DFT results

We ran MACE-MPA-0 (machine-learned potential) on MoNi5 (Cmmm) and found that its unit-cell volume (Z = 2) is 139.4 Å³. We ran r2SCAN meta-GGA on Sr2CuGa3Al4 (#115) and found that its unit cell volume (Z = 1) is 205.0 Å³. We ran r2SCAN+D3(BJ) on TiPtTe4 (#10) and found that its cell volume (Z = 1) is 161.1 Å³. When HfZrN2 (P-6m2) is calculated with PET-OMat-S (machine-learned potential), the volume of the conventional unit cell is 191.0 Å³ and the number of atoms in the cell is 16.